When oxygen vacancy diffusion in cubic Y2O3 (ion charge: -2, path: the easiest) is calculated with HSE06 on a learned potential's paths, the migration barrier is 0.96 eV.
We ran r2SCAN on H migration by the interstitial mechanism in BeO (P63mc) (wurtzite, charge +1) and found that its Em in the (0 0 1) plane is 0.72 eV and its activation barrier for 3D migration (upper bound) is 0.85 eV.
When diffusion of silicon-site phosphorus via silicon vacancies in 4H-SiC (P63mc, hexagonal) (q = +1) is calculated with HSE06 (remark: The program warned of excitonic_instability at the lowest form or on the highest hop, so an electronic state may not be the lowest; At the highest saddle the closed shell isn't the lowest electronic state; If the spin changes on the way, to 2 unpaired electrons, the barrier in r2SCAN could be as low as 5.53 eV; If the spin changes on the way, to 2 unpaired electrons, the barrier in HSE06 could be as low as 6.24 eV), the Em in the (0 0 1) plane is 6.94 eV and the energy at the top of the highest solute-atom jump is 6.94 eV.
We ran HSE06 on S migration by the interstitial mechanism in GeO2 (P3121) (α-quartz, charge 0) and found that its [0 0 1] migration barrier is 1.06 eV.
When S migration by the vacancy mechanism in GaAs (zinc-blende, on As's site, paired with a vacancy of As, charge +2) is calculated with r2SCAN (remark: The guest and the vacancy have formal charges of one sign, so they may repel, and be kept together only by the definition; this method missed its lab check), the barrier to long-range migration in 3D is 2.26 eV.
We ran HSE06 on Si migration by the vacancy mechanism in Al2O3 (corundum, on Al's site, paired with a vacancy of Al, charge -2) (remark: this method missed its lab check) and found that its Em in the (0 0 1) plane is 2.39 eV.
When nitrogen vacancy diffusion in Al3TiN4 (Pm-3m, cubic) (path: the easiest) is calculated with r2SCAN on a learned potential's paths, the migration barrier is 4.38 eV.
When copper vacancy diffusion in BaYCuTe3 (Cmcm, orthorhombic) (ion charge: 1, path: the easiest) is calculated with HSE06 on a learned potential's paths, the migration barrier is 1.41 eV.
When Co_i migration in rutile SnO2 (P42/mnm, tetragonal) (q = +3) is calculated with r2SCAN (remark: At the highest saddle the closed shell isn't the lowest electronic state; If the spin changes on the way, to 2 unpaired electrons, the barrier in r2SCAN could be as low as 1.11 eV; If the spin changes on the way, to 2 unpaired electrons, the barrier in HSE06 could be as low as 0.92 eV; If the spin changes on the way, to 4 unpaired electrons, the barrier in r2SCAN in the smaller cell could be as low as 1.18 eV), the [0 0 1] migration barrier is 2.61 eV and the activation barrier for 3D migration (upper bound) is 3.12 eV.
We ran r2SCAN on Zr_i migration in bulk 2H-MoS2 (P63/mmc, hexagonal) (q = +2, unpaired electrons: 2) (remark: r2SCAN's barrier changed by -0.22 eV from the smaller supercell to the larger, so it may not be converged in the cell's size; The lowest form's or the saddle's largest moves, in the smaller cell and then in HSE06, add up to over 0.8 Å, so HSE06's value is less sure) and found that its Em in the (0 0 1) plane is 1.17 eV.
When diffusion of zirconium-site scandium via zirconium vacancies in monoclinic ZrO2 (q = -5) is calculated with RPA+ on HSE06's orbitals (remark: The guest and the vacancy have formal charges of one sign, so they may repel, and be kept together only by the definition; this method missed its lab check), the [0 0 1] migration barrier is 2.48 eV.
We ran RPA+ on r2SCAN's orbitals on Ta migration by the interstitial mechanism in Si3N4 (β-phase, charge +2, unpaired electrons: 3) (remark: this method missed its lab check) and found that its [0 0 1] migration barrier is 1.81 eV.
We ran RPA+ on r2SCAN's orbitals on Sn_i migration in zinc blende GaSb (q = +2) (remark: r2SCAN's gap at that k-point is only 0.37 eV in one structure, and the RPA is unsure at small gaps) and found that its barrier to long-range migration in 3D is 1.38 eV.
We ran HSE06 on Co migration by the interstitial mechanism in WS2 (bulk 2H, charge 0, unpaired electrons: 1) (remark: this method missed its lab check) and found that its Em in the (0 0 1) plane is 0.81 eV.
When Ta migration by the interstitial mechanism in GaP (zinc-blende, charge +2, unpaired electrons: 3) is calculated with HSE06 (remark: If the spin changes on the way, to 1 unpaired electrons, the barrier in r2SCAN could be as low as 1.89 eV; If the spin changes on the way, to 1 unpaired electrons, the barrier in HSE06 could be as low as 2.06 eV), the barrier to long-range migration in 3D is 2.25 eV.
We ran RPA+ on HSE06's orbitals on oxygen vacancy diffusion in bixbyite In2O3 (q = +2) (remark: not checked against measurements) and found that its Em (shortest jump, 2.81 Å) is 0.87 eV.